Calculated properties

## W3SiN5 (P312)
r2SCAN results
unit cell volume (Z = 6): 567.0 Å³